[G0W0@r2SCAN] SrCa2Zn2 in Cmmm: lifetime of electrons at 2 eV by G0W0 = 3.02 fs, inelastic mean free path of electrons at 2 eV by G0W0 = 1.2 nm, inelastic mean free path of electrons at 5 eV by G0W0 = 0.3 nm, lifetime of holes at 2 eV by G0W0 = 1.9 fs, inelastic mean free path of holes at 2 eV by G0W0 = 1.0 nm
[G0W0@r2SCAN] Pb1 S7 Zr4 in R-3m, start: r²SCAN: lifetime of electrons at 2 eV by G0W0 = 2.4 fs, inelastic mean free path of electrons at 2 eV by G0W0 = 0.9 nm, lifetime of holes at 2 eV by G0W0 = 9.8 fs, inelastic mean free path of holes at 2 eV by G0W0 = 3.3 nm, inelastic mean free path of electrons at 5 eV by G0W0 = 0.5 nm